Calculations on Zn6In2N (space group Fm-3m) with PET-OMat-S (machine-learned potential) yield an enthalpy of formation of 0.19 eV per atom.
Calculations on tetragonal AgCuHgGeTe4 (space group I-4, No. 82) with r²SCAN+rVV10 yield an enthalpy of formation of -0.10 eV per atom.
With r²SCAN+rVV10, we obtain for monoclinic Tl2ScP2S7 (space group C2, No. 5) an enthalpy of formation of -0.82 eV per atom.
Calculations on trigonal InZrI3 (space group P-31m, No. 162) with r²SCAN+rVV10 yield an enthalpy of formation of -0.76 eV per atom.